At the GW (G0W0 from r²SCAN) level, Ag2CdGeS4 in I-42m shows a QP weight at the VBM of 0.75 and a quasiparticle renormalization factor Z at the CBM of 0.79. At the GW (G0W0 from r²SCAN) level, Cu3VSeS3 in R3m shows a QP weight at the VBM of 0.71 and a quasiparticle renormalization factor Z at the CBM of 0.69.